Calculated properties

orthorhombic Cr₃Ir [Immm]
functional: MACE-MPA-0 (machine-learned potential)
unit cell volume: 99.83 Å³
number of formula units Z: 2
volume per atom: 12.48 Å³

orthorhombic MoS₄V [Amm2]
functional: optB88-vdW
unit cell volume (12 atoms): 213.2 Å³

cubic Bi₃Sr [Pm3̄m]
functional: vdW-DF-cx
unit cell volume (4 atoms): 128.5 Å³

orthorhombic Ni₆TiZr [Cmmm]
functional: r2SCAN+rVV10
unit cell volume: 193.0 Å³
number of formula units Z: 2
volume per atom: 12.06 Å³

AgPb4 [Ccce]
functional: PBEsol
unit cell volume: 562.0 Å³
number of atoms in the cell: 20

VZr [Pm-3m]
functional: PBEsol
unit cell volume: 36.51 Å³
number of formula units Z: 1

La2P [Pnnm]
functional: BLYP
unit cell volume: 210.6 Å³
number of formula units Z: 2
volume per atom: 35.10 Å³

tetragonal AlNiTa₄ [I422]
functional: r2SCAN+rVV10
unit cell volume: 193.5 Å³
number of atoms in the cell: 12

Ca2LuPt7P3 [I-4m2]
functional: r2SCAN+SOC
unit cell volume (26 atoms): 449.4 Å³

SrMgGa4 [P-6m2]
functional: PBEsol
unit cell volume: 123.5 Å³
number of formula units Z: 1

rhombohedral NiP₂ [R3̄]
functional: r2SCAN
unit cell volume (hexagonal axes, Z = 9): 433.6 Å³

orthorhombic Co₂NiSi₂V [Pmn2₁]
functional: PBEsol
unit cell volume (12 atoms): 135.9 Å³
volume per atom: 11.33 Å³